DFT results

Ba5Pt2O9 (space group P321, #150), Pt vacancy defect (VPt), 2d position, fractional coordinates 1/3, 2/3, 0.9, growth conditions that best promote this defect by r2SCAN with HSE06 band edges -> defect formation energy E^f for a mid-gap Fermi level 0.95 eV
ordered ZnSe0.5S0.5 (space group P3m1, #156), Zn vacancy defect (VZn), 1a site (0, 0, 0), most favorable growth conditions for the defect by r2SCAN with HSE06 band edges -> defect formation energy E^f for a mid-gap Fermi level 0.90 eV
Ca2(Se2O5)(SeO3) (space group P-1, #2), Li interstitial (Li_i), growth conditions most conducive to defect formation by r2SCAN with HSE06 band edges (remark: further charges may be stable) -> defect formation energy E^f for a mid-gap Fermi level 1.20 eV
ordered Ga0.25Al0.75N (space group Cm, #8), Al vacancy defect (VAl), 2a site (0.75, 0, 0.08), most favorable growth conditions for the defect by r2SCAN with HSE06 band edges -> defect formation energy E^f for a mid-gap Fermi level 6.56 eV
RuTe2 (space group Pa-3, #205), Te vacancy defect (VTe), growth conditions most conducive to defect formation by r2SCAN with HSE06 band edges -> defect formation energy E^f for a mid-gap Fermi level 2.58 eV
(H3O)LiSO4 (space group Pna21), Na on Li's site, in the growth that favours it most by r2SCAN with HSE06 band edges -> defect formation energy E^f for a mid-gap Fermi level 0.41 eV
TbBi2O4Br (space group P4/mmm, #123), antisite Br on the O sublattice (BrO), growth conditions most conducive to defect formation by r2SCAN with HSE06 band edges -> defect formation energy E^f for a mid-gap Fermi level 2.07 eV
ZnAlAsSe (space group R3m, #160), Al vacancy defect (VAl), growth conditions most conducive to defect formation by r2SCAN with HSE06 band edges -> defect formation energy E^f for a mid-gap Fermi level 2.85 eV
ordered Mg0.25Cd0.5Zn0.25Se (space group I-4, #82), Li at the Zn position (LiZn), growth conditions most conducive to defect formation by r2SCAN+rVV10 with HSE06 band edges (remark: further charges may be stable) -> defect formation energy E^f for a mid-gap Fermi level 0.32 eV
ZrCuSiAs-type LaZnAsO, H interstitial (H_i), growth conditions most conducive to defect formation by r2SCAN with HSE06 band edges -> defect formation energy E^f for a mid-gap Fermi level 1.86 eV
CsTmZnTe3 (space group Cmcm, #63), Te vacancy defect (VTe), 8f site at (0, 0.38, 0.55), most favorable growth conditions for the defect by r2SCAN+rVV10 with HSE06 band edges (remark: further charges may be stable) -> defect formation energy E^f for a mid-gap Fermi level 1.66 eV
ordered Mg0.5Hg0.25Cd0.25Se (space group I-42m, #121), Cr at the Mg position (CrMg), growth conditions most conducive to defect formation by r2SCAN+rVV10 with HSE06 band edges -> defect formation energy E^f for a mid-gap Fermi level 1.22 eV
Sn2TeSe6 (space group C2/m), Er on Te's site, in the growth that favours it most by r2SCAN+rVV10 with HSE06 band edges -> defect formation energy E^f for a mid-gap Fermi level 0.63 eV
Sr6TiO8 (space group Fm-3m), interstitial O, in the growth that favours it most by r2SCAN with HSE06 band edges -> defect formation energy E^f for a mid-gap Fermi level 1.00 eV
Sr3BiN (space group Pm-3m), interstitial N, in the growth that favours it most by r2SCAN+rVV10 with HSE06 band edges -> defect formation energy E^f for a mid-gap Fermi level 1.55 eV
Sc2WO6 (space group P42/mnm), interstitial O, in the growth that favours it most by r2SCAN with HSE06 band edges (remark: further charges may be stable) -> defect formation energy E^f for a mid-gap Fermi level 2.65 eV
ordered Hg0.5Cd0.5Te (space group P-4m2, #115), Cd self-interstitial (Cd_i), growth conditions most conducive to defect formation by r2SCAN+rVV10 with HSE06 band edges (remark: further charges may be stable) -> defect formation energy E^f for a mid-gap Fermi level 0.79 eV
Al2SbAs (space group I-42d), C on Sb's site, in the growth that favours it most by r2SCAN+rVV10 with HSE06 band edges -> defect formation energy E^f for a mid-gap Fermi level 1.54 eV
alpha-CaAlF5, F vacancy defect (VF), 8f site at (0.22, 0.02, 0.61), most favorable growth conditions for the defect by r2SCAN with HSE06 band edges -> defect formation energy E^f for a mid-gap Fermi level -0.46 eV
cubic Y2O3 (space group Ia-3), Na on Y's site, site 8a at 0 0 0, in the growth that favours it most by r2SCAN with HSE06 band edges (remark: further charges may be stable) -> defect formation energy E^f for a mid-gap Fermi level 0.42 eV
InBr3 (space group R-3, #148), Li interstitial (Li_i), growth conditions most conducive to defect formation by r2SCAN+rVV10 with HSE06 band edges (remark: further charges may be stable) -> defect formation energy E^f for a mid-gap Fermi level -0.60 eV
Al2Ge2O7 (space group C2/c, #15), Ge vacancy defect (VGe), growth conditions most conducive to defect formation by r2SCAN with HSE06 band edges (remark: further charges may be stable) -> defect formation energy E^f for a mid-gap Fermi level 7.24 eV
rhombohedral BaBiO3, H interstitial (H_i), growth conditions most conducive to defect formation by r2SCAN with HSE06 band edges (remark: further charges may be stable) -> defect formation energy E^f for a mid-gap Fermi level 0.66 eV
HgInAsSe (space group R3m, #160), As vacancy defect (VAs), growth conditions most conducive to defect formation by r2SCAN+rVV10 with HSE06 band edges (remark: further charges may be stable) -> defect formation energy E^f for a mid-gap Fermi level 1.90 eV